DFT results

| compound | space group | case | method | result |
|---|---|---|---|---|
| Na2 Nb1 O11 Si4 | I4/m | (301) facet | r2SCAN meta-GGA | surface energy γ 1.21 J/m² |
| B1 Ca2 Pd6 Zn1 | R-3m | - | r2SCAN meta-GGA | electric field gradient (EFG) V_zz at calcium nuclei 1.14 ×10²¹ V/m²; asymmetry parameter η of the Ca EFG tensor 0.00; Ca quadrupolar coupling magnitude 1.12 MHz; frequency of the uppermost Ca NQR line 0.241 MHz; electric field gradient (EFG) V_zz at palladium nuclei -8.39 ×10²¹ V/m²; asymmetry parameter η of the Pd EFG tensor 0.09 |